C40 NbSi2 (P6222), (0001) surface, 4.4 Å film | PET-OMAD-S (machine-learned potential) | surface formation energy 2.1 J/m2
yttrium tantalate(001) (P2$_{1}$), 5.4 Å film | DFT (r2SCAN) (remark: doubtful: it includes the strain energy of another functional's geometry) | surface formation energy 1.9 J/m2
thallium metavanadate(010) (Pbcm), 5.5 Å film | AM05 (remark: doubtful: it includes the strain energy of another functional's geometry) | surface formation energy 0.2 J/m2
NaHf2RuAu2 (P4/mmm), (001) surface | DFT (r2SCAN) | surface formation energy 0.6 J/m2